Crystal	Space group	System	Functional	Remark	Result
MgNbOsAl	F-43m	-	r2SCAN meta-GGA	-	constant-volume heat capacity at 50 K 16.0 J/(mol K); constant-volume heat capacity at 100 K 46.4 J/(mol K); constant-volume heat capacity at 200 K 78.0 J/(mol K); constant-volume heat capacity at 298 K 88.8 J/(mol K); constant-volume heat capacity at 600 K 96.8 J/(mol K); constant-volume heat capacity at 1000 K 98.8 J/(mol K)
ScVB4	Immm	-	PBEsol+DMFT	-	coefficient of the T-linear term in the electronic heat capacity 2.772 mJ/(mol K²)
Pd8SnAs2	C2/m	-	r2SCAN meta-GGA	-	E above hull 26 meV per atom; energy of cohesion 4.21 eV atom⁻¹; DOS at the Fermi level 0.38 per eV per atom; unrenormalized Sommerfeld coefficient γ0 9.8 mJ/(mol K²); volumetric mass density 10.72 g/cm3; heat of formation with spin-orbit effects included -0.408 eV atom⁻¹
NbAu	Cmme	-	PBEsol+DMFT	-	coefficient of the T-linear term in the electronic heat capacity 2.962 mJ/(mol K²)
YbRuB4	Pbam	-	r2SCAN meta-GGA	-	E above hull 0.0 meV per atom; energy of cohesion 6.13 eV atom⁻¹; DOS at the Fermi level 0.48 per eV per atom; unrenormalized Sommerfeld coefficient γ0 6.78 mJ/(mol K²); volumetric mass density 8.88 g/cm3; heat of formation with spin-orbit effects included -0.637 eV atom⁻¹
MnSc2Se2S2	Cm	-	r2SCAN meta-GGA	-	vibrational entropy at 50 K 17.5 J/(mol K); vibrational entropy at 100 K 66.5 J/(mol K); vibrational entropy at 200 K 154.7 J/(mol K); vibrational entropy at 298 K 217.0 J/(mol K); vibrational entropy at 600 K 333.9 J/(mol K); vibrational entropy at 1000 K 422.1 J/(mol K)
Sr2MgSn6	P-3m1	-	r2SCAN meta-GGA	-	E above hull 54 meV per atom; energy of cohesion 3.15 eV atom⁻¹; DOS at the Fermi level 0.41 per eV per atom; unrenormalized Sommerfeld coefficient γ0 8.73 mJ/(mol K²); volumetric mass density 5.81 g/cm3; heat of formation with spin-orbit effects included -0.392 eV atom⁻¹
NaCu3MnSe4	P-43m	-	r2SCAN meta-GGA	-	E above hull 75 meV per atom; energy of cohesion 3.40 eV atom⁻¹; DOS at the Fermi level 0.32 per eV per atom; unrenormalized Sommerfeld coefficient γ0 6.75 mJ/(mol K²); volumetric mass density 4.89 g/cm3
Ti2Al2C3	C2/m	on the lattice of Hf2Al2C3	PBEsol+DMFT	-	coefficient of the T-linear term in the electronic heat capacity 9.457 mJ/(mol K²)
LiHfPtTl	F-43m	temperature: 300	self-consistent phonons (a learned potential corrected by r2SCAN+rVV10, on DFT's structure as the potential relaxed it when warm)	-	vibrational free energy F_vib at T = 300 K (SCPH, r²SCAN-corrected ML potential) -27.3 meV per atom; S_vib (300 K, SCPH, r2SCAN-corrected MLIP) 142.4 J/(mol K); minimum T with no imaginary phonon modes (SCPH + r²SCAN-corrected MLIP) 0.0 K; anharmonicity measure σ^A at 300 K without zero-point motion (SCPH, r2SCAN-corrected potential) 0.17
Fe2Am2O3Se2	I4/mmm	-	r2SCAN meta-GGA	-	E above hull 61 meV per atom; energy of cohesion 5.00 eV atom⁻¹; DOS at the Fermi level 0.56 per eV per atom; unrenormalized Sommerfeld coefficient γ0 11.88 mJ/(mol K²); volumetric mass density 8.97 g/cm3; heat of formation with spin-orbit effects included -1.985 eV atom⁻¹
BaRh3GeB	Cmcm	-	r2SCAN meta-GGA	-	E above hull 84 meV per atom; energy of cohesion 5.26 eV atom⁻¹; DOS at the Fermi level 0.33 per eV per atom; unrenormalized Sommerfeld coefficient γ0 4.68 mJ/(mol K²); volumetric mass density 8.19 g/cm3
Li3AgHg	C2/c	-	r2SCAN meta-GGA	-	E above hull 15 meV per atom; energy of cohesion 1.86 eV atom⁻¹; DOS at the Fermi level 0.30 per eV per atom; unrenormalized Sommerfeld coefficient γ0 3.55 mJ/(mol K²); volumetric mass density 6.53 g/cm3; heat of formation with spin-orbit effects included -0.270 eV atom⁻¹
Sc2GaTiO6	R-3	-	PET-MAD, harmonic, at constant volume, on a structure that the potential relaxed and DFT didn't	-	harmonic phonon heat capacity at 298 K calculated with a machine-learned potential 189 J/(mol K)
half-Heusler YNiBi	F-43m	-	PET-OMAD-S (machine-learned potential)	-	lowest optical-branch frequency at the BZ center (negative for an imaginary mode) 147.9 cm⁻¹; orientation-averaged linear thermal expansion coefficient αL(300 K) 12.39 ×10⁻⁶ K⁻¹; Grüneisen parameter at 300 K 1.753; heat capacity at 300 K under constant pressure 73.41 J/(mol K); entropy at 298.15 K 113.25 J/(mol K)
CaCuZnSn2	I-4m2	-	r2SCAN meta-GGA	-	E above hull 69 meV per atom; energy of cohesion 3.10 eV atom⁻¹; DOS at the Fermi level 0.20 per eV per atom; unrenormalized Sommerfeld coefficient γ0 2.30 mJ/(mol K²); volumetric mass density 6.07 g/cm3; heat of formation with spin-orbit effects included -0.305 eV atom⁻¹
Ge38S38Te24 glass	-	-	r2SCAN+rVV10	a learned potential made the glass	vibrational entropy (300 K) 4.43 k_B per atom; vibrational zero-point energy 32.9 meV per atom
Sc2O2Te	P-3m1	-	r2SCAN meta-GGA	-	entropy at 298.15 K 116.35 J/(mol K)
YHf2Cu6	P6/mmm	-	r2SCAN meta-GGA	-	E above hull 82 meV per atom; energy of cohesion 4.59 eV atom⁻¹; DOS at the Fermi level 0.59 per eV per atom; unrenormalized Sommerfeld coefficient γ0 12.60 mJ/(mol K²); volumetric mass density 9.72 g/cm3; heat of formation with spin-orbit effects included -0.121 eV atom⁻¹
Nb5Te8	C2/m	-	r2SCAN+rVV10	-	E above hull 22 meV per atom; energy of cohesion 4.68 eV atom⁻¹; DOS at the Fermi level 0.34 per eV per atom; unrenormalized Sommerfeld coefficient γ0 10.3 mJ/(mol K²); volumetric mass density 7.31 g/cm3; heat of formation with spin-orbit effects included -0.527 eV atom⁻¹
Sc2TiMnSi2	P-4m2	(001) surface, 21.1 Å film	PBEsol+DMFT	-	coefficient of the T-linear term in the electronic heat capacity 26.724 mJ/(mol K²)
LaYPTe	R3m	-	r2SCAN+rVV10	-	E above hull 94 meV per atom; energy of cohesion 5.44 eV atom⁻¹; DOS at the Fermi level 0.56 per eV per atom; unrenormalized Sommerfeld coefficient γ0 5.28 mJ/(mol K²); volumetric mass density 5.68 g/cm3; heat of formation with spin-orbit effects included -1.786 eV atom⁻¹
Ti3CO2	Fddd	-	r2SCAN meta-GGA	-	E above hull 51 meV per atom; energy of cohesion 6.75 eV atom⁻¹; DOS at the Fermi level 0.40 per eV per atom; unrenormalized Sommerfeld coefficient γ0 5.64 mJ/(mol K²); volumetric mass density 5.23 g/cm3
TaTiB4	Pmmm	1 + 1 superlattice	PBEsol+DMFT	-	coefficient of the T-linear term in the electronic heat capacity 3.624 mJ/(mol K²)